{"formula": "ZrAg3Te4", "sg": "Pm", "xc": "DFT (r2SCAN)", "shear modulus G [GPa]": 10, "E-modulus [GPa]": 27}